[r²SCAN-L] MoCu2Al (P63/mmc): density of states within about 0.2 eV of the Fermi level = 0.631 states/eV per atom, spin polarisation near the Fermi level = 49.02 %, largest spin moment on one atom = 1.000 μB
[SevenNet-0 (machine-learned potential)] Ta8Nb2Pd (C2/m), +0.8% uniaxial strain along [010]: energy relative to the unstrained cell = 0.226 meV/atom, uniaxial stress, positive in tension = 0.490 GPa
[r²SCAN] Cs6CaF8 (R-3): hole mass (in the ab plane) = 18 m_e
[r²SCAN+rVV10] C20H12N2O2 (P-1): electron density of states mass = 3.3 m_e, effective density of conduction states at 300 K = 1.5e+20 per cm³, distance to the next conduction band = 1.13 eV, hole mass = 8.3 m_e, hole density of states mass = 14 m_e, effective density of valence states at 300 K = 1.3e+21 per cm³